Computed values

According to DFT (r2SCAN), Ir2LaSi2N (I4/mmm) has an ε″ (interband, 3 eV) of 11 and an ε″ (interband, 5 eV) of 7.7.
According to DFT (r2SCAN), VCa2N3 (C2/c) has an incompressibility of 103 GPa.
At the r2SCAN+rVV10 level, NiAs-type ScTe (P63/mmc) (at 300 K) (remark: metallic, and in good metals electrons carry most of the heat; the lattice part leaves out scattering by electrons, so may be too high) shows a charge-carrier thermal conductivity LσT at room temperature calculated with r²SCAN of 17 W/(m K), a κ_L along a of 8.3 W/(m K), a lattice contribution to the b-axis thermal conductivity of 8.3 W/(m K) and a LTC along the c-axis of 16 W/(m K).
According to DFT (r2SCAN), VWSn2 (Cmmm) has a maximum on-site magnetic moment of 1.11 μB, a magnetisation μ_0M of 0.00 T, an abs(P(E_F)) of 0.00 % and an energy of the lowest non-ferromagnetic order relative to the ferromagnetic state of -7 meV per magnetic atom.
According to r2SCAN+rVV10, Bi6AuAg (R-3) has a Bader partial charge averaged over Ag sites of -0.26 e, a Bader partial charge averaged over Au sites of -0.70 e and a Bader partial charge averaged over Bi sites of 0.16 e.
At the hybrid DFT (HSE06) level, AlNa3As2 (Ibam) shows a theoretical E_g (direct) of 1.75 eV and a theoretical band-gap energy (incl. SOC) of 1.64 eV.
At the r2SCAN+rVV10 level, tungsten sulfoselenide (WSeS) (P-6m2) shows an electron eff. mass (ab plane) of 0.29 m_e.
According to RS-DDH, cesium selenide (Cs2Se) (Fdd2) has a theoretical energy gap of 3.58 eV.
According to r2SCAN with HSE06 band edges, Br on Se's site in Ta2Pd3Se8 (Pbam) (site 4h at 0.07 0.38 0.5) has a ZPL for capture of a valence-band hole (initial charge state 0) of 0.84 eV, a Franck–Condon shift for hole capture at charge 0 of 0.07 eV, a luminescence band maximum for radiative capture of a hole by the defect with charge 0 of 0.77 eV and a photoluminescence linewidth at room temperature for recombination of a valence-band hole with the defect in charge state 0 of 0.14 eV.
According to hybrid DFT (HSE06), Ag2AsO4 (Fddd) has a theoretical energy gap of 0.00 eV.
According to DFT (r2SCAN), Ag5As (Cm) has a CIELAB lightness of 87, a redness (a*) of -1, a CIELAB b* of 5 and a chroma in the CIE L*a*b* colour space of 5.
According to DFT (r2SCAN), In2Ba (Imma) has a mean atomic volume of 32.6 A^3/atom.